Simulation summary

[r²SCAN] Co₃Pt₅ (Cmmm, #65): isochoric heat capacity (50 K) = 65.6 J/(mol K), isochoric heat capacity (100 K) = 140.0 J/(mol K), isochoric heat capacity (200 K) = 180.8 J/(mol K), isochoric heat capacity (298 K) = 191.2 J/(mol K), isochoric heat capacity (600 K) = 197.6 J/(mol K), isochoric heat capacity (1000 K) = 198.4 J/(mol K)
[r²SCAN] Hf₂VAl₃ (P6₃/mmc, #194): energy above hull = 28 meV/atom, cohesive energy = 5.15 eV/atom, states at Fermi level = 0.25 per eV per atom, unenhanced Sommerfeld coefficient = 3.54 mJ/(mol K²), density = 7.78 g/cm³, formation energy with spin-orbit coupling = -0.459 eV/atom
[PBEsol+DMFT] Ru₃Co₂Ga₅ (R3̄m, #166), on the lattice of Ru3Co2Al5: electronic heat capacity coefficient γ = 12.86 mJ/(mol K²)
[r2SCAN+rVV10, harmonic] SrPtSi (P2₁3, #198): highest phonon by r2SCAN with dispersion forces = 401 cm⁻¹, vibrational entropy at 298 K by r2SCAN with dispersion forces = 106.2 J/(mol K), frequency of the most imaginary phonon by r2SCAN with dispersion forces (negative, or 0 if there is none) = 0 cm⁻¹, root-mean-square displacement of Pt along one axis at 0 K by r2SCAN with dispersion forces = 0.03259 Å, mean force constant of Pt by r2SCAN = 182 N/m, root-mean-square displacement of Pt along one axis at 298 K by r2SCAN = 0.085 Å
[PBEsol+DMFT] TiP₄ (C2/c, #15): electronic heat capacity coefficient γ = 9.375 mJ/(mol K²)
[PBEsol+DMFT] Ti₂MnFeNi₂Al₂ (P4̄m2, #115): electronic heat capacity coefficient γ = 19.248 mJ/(mol K²)
[r2SCAN+U] CdCo₂F₆ (P3̄1m, #162): vibrational entropy (50 K) = 18.0 J/(mol K), vibrational entropy (100 K) = 63.9 J/(mol K), vibrational entropy (200 K) = 156.6 J/(mol K), vibrational entropy (298 K) = 229.5 J/(mol K), vibrational entropy (600 K) = 374.4 J/(mol K), vibrational entropy (1000 K) = 486.0 J/(mol K)
[a learned potential, harmonic, at constant volume, without any electrons' part, on a structure that the potential relaxed and DFT didn't] Ba₃P₄ (Fdd2, #43): harmonic heat capacity at 298 K by a learned potential = 163.1 J/(mol K)